{"formula": "hafnium pyrophosphate", "sg": "P2_1/c", "xc": "r2SCAN", "volume of the unit cell [Å³]": 591.2, "number of atoms in the cell": 40}
{"formula": "Hf4Bi5Sb3", "sg": "Fmm2", "xc": "HSE12s+SOC", "volume of the unit cell [Å³]": 1231, "number of formula units Z": 4}